Computed values

CaLaAgGe [F-43m] by r2SCAN -> E_above_hull 65 meV atom⁻¹, E_coh per atom 3.79 eV per atom, total density of states (TDOS) at EF 0.30 per eV per atom, band value of the electronic specific heat coefficient 2.80 mJ/(mol K²), volumetric mass density 5.81 g cm⁻³
ordered Sr0.5Ca0.5Ag [Amm2] by r2SCAN -> E_above_hull 12 meV atom⁻¹, E_coh per atom 2.69 eV per atom, total density of states (TDOS) at EF 0.62 per eV per atom, band value of the electronic specific heat coefficient 2.94 mJ/(mol K²), volumetric mass density 4.87 g cm⁻³
LaFeGeH [P4/nmm] by r2SCAN -> E_above_hull 59 meV atom⁻¹, E_coh per atom 4.31 eV per atom, total density of states (TDOS) at EF 0.08 per eV per atom, band value of the electronic specific heat coefficient 0.76 mJ/(mol K²), volumetric mass density 6.52 g cm⁻³
Na3Mn2PuSe6 [C2/m] by r2SCAN -> E_above_hull 13 meV atom⁻¹, E_coh per atom 3.61 eV per atom, total density of states (TDOS) at EF 0.28 per eV per atom, band value of the electronic specific heat coefficient 7.9 mJ/(mol K²), volumetric mass density 5.33 g cm⁻³, ΔEf with SOC -1.266 eV per atom
Rb3MnNp2Te6 [C2/m] by r2SCAN+rVV10 -> E_above_hull 59 meV atom⁻¹, E_coh per atom 3.75 eV per atom, total density of states (TDOS) at EF 0.23 per eV per atom, band value of the electronic specific heat coefficient 6.4 mJ/(mol K²), volumetric mass density 5.86 g cm⁻³, ΔEf with SOC -1.159 eV per atom
BiMnOsO6 [P42nm] by r2SCAN+U -> E_above_hull 102 meV atom⁻¹, total density of states (TDOS) at EF 0.20 per eV per atom, band value of the electronic specific heat coefficient 4.32 mJ/(mol K²), volumetric mass density 8.04 g cm⁻³, ΔEf with SOC -1.363 eV per atom
LaMgNi2 [P63/mmc] by r2SCAN -> E_above_hull 67 meV atom⁻¹, E_coh per atom 3.91 eV per atom, total density of states (TDOS) at EF 0.55 per eV per atom, band value of the electronic specific heat coefficient 5.16 mJ/(mol K²), volumetric mass density 5.96 g cm⁻³
Sr2ReO3N [Cmcm] by r2SCAN -> E_above_hull 0.0 meV atom⁻¹, E_coh per atom 5.73 eV per atom, total density of states (TDOS) at EF 0.29 per eV per atom, band value of the electronic specific heat coefficient 4.76 mJ/(mol K²), volumetric mass density 7.25 g cm⁻³, ΔEf with SOC -2.228 eV per atom